DFT results

AM05 gives La3Ni2S6 [No. 139] an electronic density of states near the Fermi level (within about 0.4 eV) of 0.638 states/eV per atom.

r2SCAN predicts that ScCo4Sn2Ge4 [No. 121] has a magnitude of e²qQ/h at the Co site of 23.6 MHz, a highest Co NQR frequency of 4.96 MHz, a principal EFG component V_zz at the Sn site of 27.6 ×10²¹ V/m², a quadrupole asymmetry parameter for tin of 0.28, a principal EFG component V_zz at the Ge site of -15.7 ×10²¹ V/m² and a quadrupole asymmetry parameter for germanium of 0.07.

r2SCAN+U gives Sr6ScCr(BO3)6 [No. 148] an n-type DOS effective mass of 6.1 m0, an electron effective density of states (Nc) at 300 K of 3.8e+20 cm^-3, a ΔE to next CB (same spin) of 0.00 eV, an energy separation to the opposite-spin conduction band minimum of 0.62 eV, a hole effective mass m_p* of 24 m0 and a m_dh* of 14 m0.

r2SCAN+SOC predicts that Ru2Ge3 [No. 116] (remark: The undoped crystal's own electrons and holes change the coefficient by 10 μV/K or more up to 10¹⁸ per cm³ at 600 K and up to 10¹⁹ at 900 K, and the second set's often at heavier doping and lower temperature too. Those values hang on the gap, and on giving electrons and holes the same relaxation time. HSE06 gives these bands a gap of 0.78 eV) has a thermoelectric power of the undoped crystal at 300 K of 597 μV/K, a thermoelectric power of the undoped crystal at 600 K of 302 μV/K and a thermoelectric power of the undoped crystal at 900 K of 201 μV/K.

r2SCAN+rVV10 gives Tl2InGaBr6 [No. 148] an electron effective mass m* of 0.42 m0.

r2SCAN+rVV10 gives NaAg2GeF8 [No. 10] a mean Bader effective charge Q_B of Na of 0.91 e, a mean Bader effective charge Q_B of Ag of 1.06 e, a mean Bader effective charge Q_B of Ge of 2.79 e and a mean Bader effective charge Q_B of F of -0.73 e.

r2SCAN predicts that B_Si substitutional impurity at the ZrSi2(010)∥Si(001) interface (areal density 1.69 × 10¹⁴ cm⁻²) (remark: a lone dopant may differ; an idealized interface; this method failed its lab check) has a change in electron barrier height upon doping of 0.32 eV.

r2SCAN predicts that InGa9Al2 [No. 123] has a ΔE_f of 0.13 eV atom⁻¹.

r2SCAN shifted to the HSE06 gap predicts that BaAlB4O8(OH)·H2O [No. 15] has a static index of refraction (electronic only) of 1.58, an electronic dielectric constant of 2.49, an index of refraction n for 589 nm light of 1.59, a long-wavelength refractive-index anisotropy of 0.052, a birefringence value (Δn) at λ = 589 nm of 0.054 and a constringence of 79.

HSE06 gives the F-C pair (F_i–C_O) in baddeleyite (ZrO2) (remark: C_O–F_i(-1) can rearrange into a lower defect; the host may rearrange around C_O–F_i(-1); C_O–F_i can rearrange into a lower defect) a charge-state transition level (-1/-3) referenced to the VBM of 3.76 eV and a charge-state transition level (-1/-3) under the CBM of 1.45 eV.

r2SCANh predicts that Ag6GeO4(SO4) [No. 141] has a calculated lowest direct bandgap of 0.68 eV, a calculated SOC-corrected band gap of 0.68 eV, a ρ of 6.54 g/cm^3 and a formation energy ΔE_cp relative to the most competing phases of -13 meV atom⁻¹.

r2SCAN+rVV10 gives MgZn2Be2Te5 [C2] a calculated lowest direct bandgap of 2.37 eV.

r2SCAN+SOC gives Ni2Pt [No. 141] a spin magnetization μ₀M of 0.66 T.

r2SCAN predicts that LaRhAgSn2 [No. 129] has an electronic density of states at the Fermi level N(E_F) of 0.46 per eV per atom.

r2SCAN+rVV10 with HSE06 band edges gives Pnma Sb2Se3(101) on top of P-43m Cu3NbS4(110) a valence band offset (film relative to the substrate) of -0.23 eV and a conduction band offset (film relative to the substrate) of -1.47 eV.

r2SCAN predicts that the 189Os Mössbauer spectrum of CuOsF6 [No. 2] has a δ(Os) relative to the ¹⁸⁹Ir source of 1.35 mm/s.